Computed values

Calculations on VInBr2F (space group P4/mmm, #123) with r²SCAN+SOC yield an orbital moment per V atom (M ∥ c) of -0.015 μB and a V orbital magnetic moment (spin quantization axis along a) of -0.023 μB.

With r²SCAN+SOC, we obtain for Na3Ni2FeO6 (space group C2/m) a Ni orbital moment for magnetization along the b axis of 0.053 μB, a Fe orbital moment for magnetization along the b axis of 0.015 μB, an orbital moment per Ni atom for M ∥ [1 0 0.15] of 0.032 μB and an orbital moment per Fe atom for M ∥ [1 0 0.15] of 0.013 μB.